{"formula": "ZrTiNb2", "sg": "Fm-3m, #225", "xc": "DFT (r2SCAN)", "max. atomic moment [μB]": 0.70, "saturation magnetic polarisation Js [T]": 0.20, "abs((N_↑ − N_↓)/(N_↑ + N_↓)) at EF [%]": 8, "E(lowest non-FM order) − E(FM) [meV per magnetic atom]": 8.3}
{"formula": "Lu4Pt3Sb4", "sg": "P-43m, #215", "xc": "r2SCAN+rVV10", "calculated density [g/cm^3]": 11.31, "energy above the convex hull of competing phases [meV per atom]": 53, "cohesive energy Ec [eV/atom]": 5.59, "D(EF) [per eV per atom]": 0.09}
{"formula": "spinel LiV2O4", "xc": "r2SCAN+rVV10", "formation energy from the elements [eV/atom]": -2.65}
{"formula": "Tl2(C3H6)(B12H12)", "sg": "P3, #143", "xc": "r2SCAN+rVV10", "formation energy from the elements [eV/atom]": -0.16}
{"formula": "CaGe2", "sg": "P-3m1", "xc": "DFT (LDA)", "remark": "without LO-TO splitting", "highest-frequency Γ mode without LO–TO splitting [cm-1]": 237}
{"formula": "BaPbFe2O5", "sg": "Imma, #74", "xc": "DFT (r2SCAN)", "magnetization M [μ_B/atom]": 0.00}
{"formula": "AuAlAsBr", "sg": "R3m", "xc": "PBEsol+D3(BJ)", "lowest Γ-point phonon frequency excluding acoustic modes (imaginary reported as negative) [cm-1]": -31.56}
{"formula": "Y4Sb3P", "sg": "Pm-3m, #221", "xc": "DFT-PBEsol", "calculated density [g/cm^3]": 5.765, "mean nearest-neighbour (NN) spacing [Å]": 3.003, "unit-cell edge length a [Å]": 6.005, "mean Sb–neighbor distance (6 nearest neighbors) [Å]": 3.003, "mean P–neighbor distance (6 nearest neighbors) [Å]": 3.003}
{"formula": "alpha′-Ag3In", "case": "-0.5% biaxial strain in the (001) plane", "xc": "DFT (r2SCAN)", "calculated bandgap [eV]": 0.00}
{"formula": "Rb3Sb2Br9", "sg": "P-3m1, #164", "xc": "DFT-PBE", "calculated density [g/cm^3]": 3.69, "energy above the convex hull of competing phases [meV per atom]": 16, "cohesive energy Ec [eV/atom]": 2.59}
{"formula": "příbramite (CuSbSe2)", "sg": "Pnma", "xc": "a symmetry test for polarity (on r2SCAN+rVV10's structure)", "theoretical polarization switching field [MV/cm]": 0.0}
{"formula": "Mn4FeCo7Si4", "sg": "P-43m, #215", "xc": "DFT (r2SCAN)", "calculated density [g/cm^3]": 7.66, "energy above the convex hull of competing phases [meV per atom]": 22, "cohesive energy Ec [eV/atom]": 4.77, "D(EF) [per eV per atom]": 0.37}